r²SCAN's bands with HSE06's correction to the gap (with spin-orbit coupling) run on NaCuSe (P4/nmm, tetragonal), temperature: 300, doping: 20 finished: calculated Eg with SOC (negative values indicate band overlap) = 1.15 eV